At the r2SCAN level, MgCd4O5 (#82) shows a unit-cell volume (20 atoms) of 305.4 Å³. According to PET-MAD-S 1.6 (machine-learned potential), Sc2VAsO8 (#119) has a conventional cell volume (Z = 2) of 279.9 Å³ and a volume per atom of 11.66 Å³. At the r2SCAN level, V6NiGa (Pm-3) shows a cell volume of 103.6 Å³ and a number of atoms in the cell of 8. According to r2SCAN, Zr3Ru2Pt (P4/mmm) has a cell volume (6 atoms) of 106.7 Å³ and a volume per atom of 17.78 Å³. At the r2SCAN level, Cs2TlSrBr5 (P21/m) shows a volume of the unit cell (Z = 2) of 724.5 Å³. At the PET-MAD-S 1.6 (machine-learned potential) level, Cd4AgAl3 (#123) shows a unit-cell volume of 152.0 Å³ and a number of formula units Z of 1. According to PBE, Cr4GaB4 (#71) has a unit cell volume (18 atoms) of 162.5 Å³. At the PBE level, Al4PSb2As (#6) shows a volume of the unit cell of 206.7 Å³, a number of formula units Z of 1 and a volume per atom of 25.84 Å³. According to PBEsol, Ba2NiSbO6 (#225) has a cell volume V of 509.4 Å³ and a number of atoms in the cell of 40. At the LDA level, Y3Al2 (#136) shows a conventional cell volume of 484.1 Å³, a number of formula units Z of 4 and a volume per atom of 24.20 Å³. According to r²SCAN+U, Ac2MgVO6 (Pmna) has a unit cell volume of 250.4 Å³, a number of formula units Z of 2 and a volume per atom of 12.52 Å³. According to PBEsol, Ge4SSeTe2 (Pm) has a conventional cell volume (8 atoms) of 190.1 Å³.